Q: What does r2SCAN+rVV10 give for IrKTe$_{2}$ (No. 166)?
A: The net magnetic moment is 0.00 μB per atom.

Task: estimate the r2SCAN+rVV10 result for Tl$_{2}$GeCl$_{4}$F$_{2}$ (No. 12).
Answer: mean electron effective mass 1.30 electron masses